DFT (r2SCAN) run on Cu2GaAlSe2S2 (C2, #5) finished: total magnetic moment = 0.00 μB per formula unit